At the DFT (r2SCAN) level, ScRuAl (Imma) shows a unit cell volume (12 atoms) of 199.4 Å³.
At the r2SCAN+rVV10 level, Ca₃MgBr₆Cl₂ (C2/m, no. 12) shows a conventional cell volume (24 atoms) of 703.0 Å³.
At the DFT (PBEsol) level, Pt₄Zn₂CdAl (Amm2, no. 38) shows a unit cell volume of 472.0 Å³ and a number of formula units Z of 4.
At the DFT (r2SCAN) level, Tl2Sc6Sb3Te6 (P63/mcm) shows a conventional cell volume (34 atoms) of 1050 Å³ and a volume per atom of 30.88 Å³.
At the DFT (r2SCAN) level, Zr9C (C2/m) shows a unit cell volume of 3432 Å³, a number of formula units Z of 16 and a volume per atom of 21.45 Å³.
According to mBEEF, LaZr3 (P-6m2) has a unit cell volume (4 atoms) of 101.5 Å³ and a volume per atom of 25.37 Å³.
According to MACE-MPA-0 (machine-learned potential), Mg₂ZnO₃ (P3̄m1, no. 164) has a unit-cell volume (6 atoms) of 58.97 Å³.
According to r2SCAN+U, manganese sulfate (P1̄, no. 2) has a unit cell volume of 142.9 Å³ and a number of formula units Z of 2.
At the DFT (r2SCAN) level, InB₄P₃As₂ (Imm2, no. 44) shows a unit cell volume of 295.3 Å³ and a number of formula units Z of 2.
According to DFT (PBEsol), Ca₂TiPbO₆ (Fm3̄m, no. 225) has a unit cell volume of 517.3 Å³ and a number of formula units Z of 4.
According to DFT (r2SCAN), CuGeAsSe (R3m) has a unit cell volume (hexagonal axes, 12 atoms) of 260.9 Å³.
At the DFT (r2SCAN) level, CdIn₄Sb₄Se (R3m, no. 160) shows a volume of the conventional unit cell (hexagonal axes) of 1023 Å³, a number of atoms in the cell of 30 and a volume per atom of 34.09 Å³.
According to DFT (r2SCAN), Ca₂GaSnN₃ (Cm, no. 8) has a cell volume (Z = 4) of 435.7 Å³.
At the PBE+U level, Li₃CoAs₂O₈ (P2₁/c, no. 14) shows a unit cell volume (28 atoms) of 310.5 Å³.
At the DFT (r2SCAN) level, Cu₂AgGa₈ (C2/m, no. 12) shows a unit-cell volume of 383.2 Å³ and a number of formula units Z of 2.
According to optB86b-vdW, LaCu₄Ni (Cmmm, no. 65) has a volume of the unit cell (12 atoms) of 182.3 Å³ and a volume per atom of 15.20 Å³.
According to SCAN, cubic lanthanum titanium trioxide has a unit cell volume of 60.89 Å³ and a number of atoms in the cell of 5.
According to MEAM (force field), Pt₅Al (Cmmm, no. 65) has a volume of the conventional unit cell of 176.2 Å³ and a number of atoms in the cell of 12.
According to MACE-MPA-0 (machine-learned potential), 1:2 ordered perovskite barium calcium tantalate has a volume of the unit cell (15 atoms) of 227.5 Å³.
According to SevenNet-0 (machine-learned potential), InTiF₄ (P4̄3m, no. 215) has a volume of the conventional unit cell of 149.5 Å³, a number of formula units Z of 1 and a volume per atom of 24.92 Å³.
At the r2SCAN+U+rVV10 level, alpha-vanadyl sulfate shows a volume of the unit cell (Z = 2) of 149.8 Å³.
According to DFT (r2SCAN), Th₃InN (Pm3̄m, no. 221) has a volume of the conventional unit cell of 125.5 Å³ and a number of formula units Z of 1.
At the DFT (PBEsol) level, Hf₂Mn₃Ga (R3̄m, no. 166) shows a conventional cell volume (hexagonal axes) of 255.1 Å³ and a number of atoms in the cell of 18.
At the DFT (PBE) level, HfAuAl (F4̄3m, no. 216) shows a conventional cell volume (12 atoms) of 248.6 Å³.